Crystal	Symmetry	System	Method	Result
orthorhombic molybdenum indium oxide (MoInO₄)	Cmmm, no. 65	-	DFT (PBEsol)	V/N 12.0 Å³/atom
hexagonal Nb₂FeAl₃ intermetallic	P6₃/mmc, no. 194	-	r2SCAN meta-GGA	V/N 15.1 Å³/atom
F-43m CdSe(110) on Cmc21 Mg2PN3(100)	-	-	r2SCAN+rVV10 with HSE06 band edges	E_v(CdSe) - E_v(Mg₂PN₃) 0.01 eV; E_c(CdSe) - E_c(Mg₂PN₃) -3.75 eV
monoclinic Cr(BF₄)₂	C2/c, no. 15	-	r2SCAN+U	modulus of rigidity 7.8 GPa; modulus of elasticity 20.8 GPa; Poisson ratio (ν) 0.33; ρ 2.81 g cm⁻³; bulk modulus (K) 15.1 GPa; Ranganathan–Ostoja-Starzewski anisotropy index 7.4
orthorhombic potassium calcium hydride (KCaH₃)	Pnma, no. 62	-	r2SCAN meta-GGA	potassium 3p occupation number per atom 6.0; occupied K 3p band centre relative to the VBM -12.41 eV; hydrogen 1s occupation number per atom 1.6; occupied H 1s band centre relative to the VBM -0.36 eV
Sr2CaGa2P4	P1	-	PET-MAD-S 1.6 (machine-learned potential)	V/N 24.0 Å³/atom
orthorhombic Cs₂CmNb₂O₇	Cmcm, no. 63	-	HSE06 hybrid DFT	calculated E_g 0.46 eV
monoclinic NiMnO(BO₃)	Pc, no. 7	-	r2SCAN+U shifted to the HSE06 gap	calculated optical absorption onset relative to E_g 0.33 eV; direct optical absorption coefficient α at λ = 589 nm 0.00 per μm; ideal PCE at 0.5 μm absorber thickness (direct transitions only) 12.6 %
TiS2	R-3m	-	HSE06 + spin-orbit coupling	thermoelectric power of the undoped crystal at 300 K 397 uV/K; thermoelectric power of the undoped crystal at 600 K 199 uV/K; thermoelectric power of the undoped crystal at 900 K 139 uV/K
Ta4FeNi	P4/mcc	-	r2SCAN meta-GGA	mean Ta Bader volume 16.2 Å3; mean Fe Bader volume 14.3 Å3; mean Ni Bader volume 14.3 Å3
cubic TaFe intermetallic	Pm3̄m, no. 221	(110) surface plane, 8.6 Å thin film	PBEsol+DMFT	largest screened d-shell local moment in the paramagnetic phase 0.586 Bohr magnetons; largest instantaneous d-electron local moment 1.796 Bohr magnetons; quasiparticle mass renormalisation 1.540
double perovskite Ca₂CrSbO₆	-	evaluated at temperature T = 600 K	r2SCAN+U	phonon frequency below which 50% of the heat is carried for a grain size of 100 nm 92 cm⁻¹; phonon frequency below which 90% of the heat is carried for a grain size of 100 nm 293 cm⁻¹